crystal, symmetry, functional, result
PdBi2, Pnnm, r²SCAN, magnetic moment per formula unit 0.00 μB
Zr4CN3, R-3m, r²SCAN, magnetic moment 0.00 μB/formula unit
K2VCoAs2, P-4m2, r²SCAN, magnetic moment 0.69 μB/formula unit
C6O10N10F2, P2_1/c, r²SCAN+rVV10, total magnetic moment 0.00 μB per formula unit